Calculated properties

According to r2SCAN meta-GGA, tetragonal Sc$_2$Y$_2$Si$_2$C (space group I4/mmm) has an energy above the hull (EAH) of 0.0 meV/atom, a cohesive energy E$_c$ of 5.63 eV/atom, a D(E$_F$) of 0.06 per eV per atom, a bare linear specific-heat coefficient γ$_b$ of 0.98 mJ/(mol K²) and a density ρ of 3.88 g/cc.
According to r2SCAN+rVV10, triclinic AgSe$_6$Cl$_2$ (space group P$\bar{1}$) has an energy above the hull (EAH) of 29 meV/atom, a cohesive energy E$_c$ of 2.64 eV/atom, a D(E$_F$) of 0.10 per eV per atom, a bare linear specific-heat coefficient γ$_b$ of 2.16 mJ/(mol K²) and a density ρ of 4.76 g/cc.
At the r2SCAN meta-GGA level, Li₂YbTaF₈ (space group I4̄, tetragonal) shows an energy above the hull (EAH) of 58 meV/atom, a cohesive energy E$_c$ of 5.15 eV/atom, a D(E$_F$) of 0.55 per eV per atom, a bare linear specific-heat coefficient γ$_b$ of 15.5 mJ/(mol K²), a density ρ of 6.32 g/cc and a formation energy with SOC of -3.464 eV/atom.
According to r2SCAN meta-GGA, PdPtIn (space group C2/m) has an energy above the hull (EAH) of 23 meV/atom, a cohesive energy E$_c$ of 4.58 eV/atom, a D(E$_F$) of 0.29 per eV per atom, a bare linear specific-heat coefficient γ$_b$ of 2.07 mJ/(mol K²), a density ρ of 13.88 g/cc and a formation energy with SOC of -0.500 eV/atom.
According to r2SCAN meta-GGA, tetragonal Y$_4$Ge$_2$N (space group I4/mmm) has an energy above the hull (EAH) of 100 meV/atom, a cohesive energy E$_c$ of 5.30 eV/atom, a D(E$_F$) of 0.70 per eV per atom, a bare linear specific-heat coefficient γ$_b$ of 11.55 mJ/(mol K²) and a density ρ of 5.35 g/cc.
According to r2SCAN+rVV10, La4SiTeS2 (space group P2/m) has an energy above the hull (EAH) of 48 meV/atom, a cohesive energy E$_c$ of 5.69 eV/atom, a D(E$_F$) of 0.39 per eV per atom, a bare linear specific-heat coefficient γ$_b$ of 7.28 mJ/(mol K²), a density ρ of 5.61 g/cc and a formation energy with SOC of -1.893 eV/atom.
According to r2SCAN meta-GGA, hexagonal Co$_{12}$Mg$_2$P$_7$ (space group P$\bar{6}$) has an energy above the hull (EAH) of 0.0 meV/atom, a cohesive energy E$_c$ of 4.52 eV/atom, a D(E$_F$) of 0.42 per eV per atom, a bare linear specific-heat coefficient γ$_b$ of 21.0 mJ/(mol K²) and a density ρ of 6.85 g/cc.
At the r2SCAN meta-GGA level, AuIn7 (space group Fm-3m) shows an energy above the hull (EAH) of 121 meV/atom, a cohesive energy E$_c$ of 2.52 eV/atom, a D(E$_F$) of 0.37 per eV per atom, a bare linear specific-heat coefficient γ$_b$ of 7.04 mJ/(mol K²), a density ρ of 8.41 g/cc and a formation energy with SOC of 0.010 eV/atom.